Computed values

Ba₂IrCuAl₄ (Amm2), +2.4% biaxial strain in the (100) plane by PBEsol => atomic volume 23.8 Å^3/atom
RaFeRuO6 (P312) by r²SCAN+U => me* (∥ ab) 3.1 m_e
SrFeO₂Br (C2/m) by r²SCAN+U => electron effective mass mn* (density of states) 15 m_e, effective conduction band density of states (300 K) 1.5e+21 cm^-3, spacing of the two lowest conduction bands in the spin channel of the CBM 0.01 eV, hole mass 32 m_e, hole DOS mass mdh 14 m_e, effective valence band density of states (300 K) 1.4e+21 cm^-3
BeCd2SSe2 (Cm) by SCAN (remark: doubtful: it includes the strain energy of another functional's geometry) => ΔEf -0.80 eV/atom
wurtzite GaN (P63mc), Al on Ga's site next to interstitial Be by r²SCAN => Eb (Al_Ga⁰ + Beᵢ⁺² ⇌ (Al_Ga-Beᵢ)⁺², positive if bound) -0.01 eV
InGa₂Al₃As₆ (P3m1) by PBEsol => lowest zone-center optical phonon frequency (negative if imaginary) 33.18 cm-1
Bi₃InSe₆ (R3m) by r²SCAN+rVV10 => shortest In–Se bond length 2.69 Å, shortest Bi–Se bond length 2.84 Å
CsNa₂PSe₄ (I4̄2m) by r²SCAN+rVV10 => 5p-projected electron count per Cs site in the occupied bands 6.0, cesium 5p band centre (filled states only, valence band top at zero) -7.50 eV, 3p-projected electron count per P site in the occupied bands 2.9, 4p-projected electron count per Se site in the occupied bands 4.8, selenium 4p band centre (filled states only, valence band top at zero) -1.54 eV